DFT results

orthorhombic Sn3Si6C (Imm2, orthorhombic), at 1 gigapascals by r²SCAN => mean atomic volume 21.5 Å^3/atom